Simulation summary

## AgTeSe in P1
r2SCAN+rVV10 results
electron band mass: 0.28 m_0

## mercury vanadium fluoride Hg2VF8 in C2/m
r2SCAN+U results
electron band mass: 8.80 m_0

## nickel rhenium oxide NiRe2O8 in P-3m1
GGA-PBEsol results
remark: doubtful
electron band mass: 5.57 m_0

## silver copper bromide AgCuBr2 in Cm
r2SCAN+rVV10 results
electron band mass: 0.38 m_0